First-principles data

r2SCAN+rVV10 run on Te2O3F2 (P-1, triclinic), (1-10) slab, terminated by O over O and TeF, from the bulk band edges finished: surface ionization energy = 6.69 eV
r2SCAN+rVV10 run on 1L-ZrS2 on a ZrN(100) electrode finished: work of adhesion W_adh for rigid separation = 1.96 J/m^2, interfacial spacing = 2.65 Å, work function Φ of the contact = 2.17 eV, vacuum level shift on adding the 2D layer = 3.03 eV